DFT results

r2SCAN, for the best-conducting or the mean polarisation run on Lu1 S1 Se2 in Cmcm, wavelength: 633, thickness: 10 finished: energy ħω_pl of the lowest plasma resonance (highest-conductivity or mean polarisation) = 3.63 eV
r2SCAN, for the best-conducting or the mean polarisation run on Pt1 Sc1 in Cmcm finished: energy ħω_pl of the lowest plasma resonance (highest-conductivity or mean polarisation) = 11.61 eV
r2SCAN, for the best-conducting or the mean polarisation run on Ca1 Pt1 Sn1 in Pnma finished: energy ħω_pl of the lowest plasma resonance (highest-conductivity or mean polarisation) = 12.98 eV
r2SCAN+rVV10, for the best-conducting or the mean polarisation run on Bi1 Sb2 in P-3m1 finished: energy ħω_pl of the lowest plasma resonance (highest-conductivity or mean polarisation) = 15.10 eV
r2SCAN, for the best-conducting or the mean polarisation run on Mg3Cd in I4/mmm finished: energy ħω_pl of the lowest plasma resonance (highest-conductivity or mean polarisation) = 10.33 eV
r2SCAN+rVV10, for the best-conducting or the mean polarisation run on Cl2 Hf2 N1 in P-3m1 finished: energy ħω_pl of the lowest plasma resonance (highest-conductivity or mean polarisation) = 22.07 eV
r2SCAN+rVV10, for the best-conducting or the mean polarisation run on Te4 Zr5 in I4/m (remark: above a zero of ε1 at 1.29 eV that is too damped to count) finished: energy ħω_pl of the lowest plasma resonance (highest-conductivity or mean polarisation) = 18.33 eV
r2SCAN, for the best-conducting or the mean polarisation run on PbNbSe2 in P-6m2 finished: energy ħω_pl of the lowest plasma resonance (highest-conductivity or mean polarisation) = 7.49 eV
r2SCAN, for the best-conducting or the mean polarisation run on Pt1 Sr2 in R-3m finished: energy ħω_pl of the lowest plasma resonance (highest-conductivity or mean polarisation) = 5.62 eV
r2SCAN+rVV10, for the best-conducting or the mean polarisation run on ThPSe in P4/nmm (remark: above a zero of ε1 at 1.84 eV that is too damped to count) finished: energy ħω_pl of the lowest plasma resonance (highest-conductivity or mean polarisation) = 17.44 eV
r2SCAN, for the best-conducting or the mean polarisation run on Hg1 S2 Ta1 in P-6m2 finished: energy ħω_pl of the lowest plasma resonance (highest-conductivity or mean polarisation) = 1.24 eV
r2SCAN, for the best-conducting or the mean polarisation run on Ca2InN in Cmcm finished: energy ħω_pl of the lowest plasma resonance (highest-conductivity or mean polarisation) = 11.10 eV